Hf₂Ni₂InSb (Pm, No. 6)
functional: r2SCAN meta-GGA
mean Bader basin volume (Hf): 15.2 Å³
mean Bader basin volume (Ni): 17.0 Å³
mean Bader basin volume (In): 22.3 Å³
mean Bader basin volume (Sb): 25.5 Å³

La2Bi7O14 (P1)
functional: r²SCAN+rVV10
mean Bader basin volume (La): 18.7 Å³
mean Bader basin volume (Bi): 21.7 Å³
mean Bader basin volume (O): 14.8 Å³